Simulation summary

Experiment gives HfH2 (I4/mmm) a density of 11.4 g/cm³. We ran r2SCAN on tetragonal hafnium dihydride and found that its volumetric mass density is 11.62 g/cm³, its energy above the convex hull of competing phases is -49 meV per atom and its DOS at the Fermi level is 0.15 per eV per atom. Experimentally, LuSI (hexagonal) has a density of 5.7 g/cm³ (X-ray density). When LuSI in Pmmn, #59 is calculated with r2SCAN+rVV10, the volumetric mass density is 5.75 g/cm³, the energy above the convex hull of competing phases is -18 meV per atom and the cohesion energy is 5.04 eV/atom. Experiment gives CdAl2S4 (Fd-3m) a density of 3.65 g/cm³ (spinel, metastable high-pressure phase, X-ray density). We ran r2SCAN on spinel cadmium thioaluminate and found that its volumetric mass density is 3.58 g/cm³, its energy above the convex hull of competing phases is 22 meV per atom and its cohesion energy is 4.01 eV/atom. Measurements on Zr2Al (phase not stated) find a density of 5.654 g/cm³ (X-ray density). We ran r2SCAN on Zr2Al in P-62m and found that its volumetric mass density is 5.45 g/cm³, its energy above the convex hull of competing phases is 81 meV per atom, its cohesion energy is 5.31 eV/atom and its DOS at the Fermi level is 0.89 per eV per atom. We ran r2SCAN on sodium tetrathiovanadate (Na3VS4) in P-42_1c, #114 and found that its volumetric mass density is 2.35 g/cm³, its energy above the convex hull of competing phases is 22 meV per atom and its cohesion energy is 3.69 eV/atom. We ran r2SCAN+U+rVV10 on MgZn2MnO4 in P3m1, #156 and found that its volumetric mass density is 4.71 g/cm³ and its energy above the convex hull of competing phases is 45 meV per atom. When La2HgO2Cl4 in P-4m2, #115 is calculated with r2SCAN, the volumetric mass density is 5.23 g/cm³, the energy above the convex hull of competing phases is 52 meV per atom and the cohesion energy is 4.69 eV/atom. We ran r2SCAN+rVV10 on Ra2SrBr6 in Immm and found that its volumetric mass density is 4.97 g/cm³, its energy above the convex hull of competing phases is 36 meV per atom and its cohesion energy is 4.03 eV/atom. We ran r2SCAN+U on CdFeF5 in C2/c and found that its volumetric mass density is 4.41 g/cm³ and its energy above the convex hull of competing phases is 33 meV per atom. When LaNiGe3 in I4mm is calculated with r2SCAN, the volumetric mass density is 7.34 g/cm³, the energy above the convex hull of competing phases is 12 meV per atom, the cohesion energy is 4.68 eV/atom and the DOS at the Fermi level is 0.22 per eV per atom. When EuCu4Al8 in I4/mmm is calculated with r2SCAN, the volumetric mass density is 5.23 g/cm³, the energy above the convex hull of competing phases is -23 meV per atom, the cohesion energy is 3.90 eV/atom and the DOS at the Fermi level is 0.22 per eV per atom. As measured, TeO2 (P41212) has a density of 5.9 g/cm³. We ran r2SCAN+D4 on paratellurite (tellurium dioxide) and found that its volumetric mass density is 6.00 g/cm³ and its energy above the convex hull of competing phases is -64 meV per atom. We ran PBE on Mn2Fe3Ge2 in R3m, #160 and found that its volumetric mass density is 8.02 g/cm³, its energy above the convex hull of competing phases is 47 meV per atom, its cohesion energy is 4.35 eV/atom and its DOS at the Fermi level is 0.56 per eV per atom. When MnPtBe2 in Fm-3m is calculated with r2SCAN, the volumetric mass density is 10.08 g/cm³, the cohesion energy is 4.70 eV/atom and the DOS at the Fermi level is 0.27 per eV per atom. When Al2PN in R3m is calculated with PBEsol, the volumetric mass density is 2.747 g/cm³, the ⟨dNN⟩ is 2.027 Å, the unit-cell parameter a is 3.447 Å, the c is 17.44 Å and the average distance from the N site to its 4 nearest neighbors is 2.016 Å. When LiIrSi in Fdd2, #43 is calculated with r2SCAN, the volumetric mass density is 10.50 g/cm³, the cohesion energy is 5.02 eV/atom and the DOS at the Fermi level is 0.05 per eV per atom.